Simulation summary

Calculations on TiRuRhAl intermetallic [F-43m] with r²SCAN yield a volume of the conventional unit cell of 221.6 Å³, a number of atoms in the cell of 16 and a volume per atom of 13.85 Å³.

Calculations on HfMoWTiO8 [Pmmm] with PET-OMat-S (machine-learned potential) (remark: doubtful: it relaxed to a cell whose proportions differ from the given one's by over 8%) yield a volume of the unit cell of 143.9 Å³ and a number of formula units Z of 1.

With r2SCAN+rVV10, we obtain for the strontium scandium hafnium arsenide Sr3ScHf2As6 [C2/m] a unit cell volume of 590.2 Å³ and a number of formula units Z of 2.

Calculations on Li2Al intermetallic [Cmcm] with HSE06 yield a volume of the unit cell of 196.9 Å³ and a number of atoms in the cell of 12.